At the r²SCAN+rVV10 level, P-3m1 La2O2S(01-11) on Cc BiScO3(010) shows an interfacial work of separation of 1.17 J m-2 and a shortest interfacial contact distance of 2.09 Å.
At the r2SCAN meta-GGA level, Ga5Ni2Sc4 (space group P2/m, #10) shows a 4p-projected electron count per Ga site in the occupied bands of 2.3 and an occupied Ga 4p band center relative to the Fermi level of -2.86 eV.